At the DFT-r2SCAN level, Cu1 Mn4 O12 Ti3 [P1, No. 1] (remark: the magnetic order is undecided) shows a net moment per formula unit of 0.00 μB.
At the DFT-r2SCAN level, Co1 Ge1 Mg1 Ru1 [F-43m, No. 216] shows a net magnetic moment of 0.00 μB/formula unit.
At the r2SCAN+rVV10 level, Bi2 Fe1 Te5 [P21/c, No. 14] shows a net magnetic moment of 0.00 μB per formula unit.
At the BLYP+U level, Ca1 Fe1 O1 Se1 [P21, No. 4] shows a magnetic moment of 0.00 μB/formula unit.